Computed values

compound  symmetry  theory  remark  result
ordered Cd₀.₅Hg₀.₅Se  Cm, monoclinic  LDA  -  volume 27.8 Å³/atom
Mn₂Eu₅O₁₂  C2/m, monoclinic  r²SCAN  -  formation energy -2.77 eV/atom
Ti₁₄Ge₃N₁₂  P6̄m2, hexagonal  r²SCAN  -  states at Fermi level 0.383 per eV per atom
GaAgCaTe₃  Cm, monoclinic  HSE06  doubtful: it includes the strain energy of another functional's geometry  formation energy -0.74 eV/atom